Computed values

When Cl on O's site in amorphous LaAlO3 (mean over sites) is calculated with DFT-HSE06 (remark: this method missed its lab check; a learned potential made the glass; only 2 of 6 sites gave a value), the vertical level above valence band (charge 0 to +1) is 3.17 eV and the vertical level below conduction band (charge 0 to +1) is 2.09 eV.